Computed values

At the AMSET without the carriers' screening of phonons (r²SCAN's bands fitted to HSE06's, with spin-orbit coupling) level, LaTeCl in P4/nmm shows a share of polar phonons in the pure crystal's scattering of holes at 600 K of 99 %, a ratio of the best axis's peak power factor with holes at 600 K by AMSET to the worst axis's at that doping of 2.3, a peak power factor with holes at 600 K by AMSET along the best axis of 8.1 μW/(cm K²), a conductivity with 10¹⁹ holes per cm³ at 600 K by AMSET of 20 S/cm and a mobility with 10¹⁹ holes per cm³ at 600 K by AMSET of 12 cm²/(V s).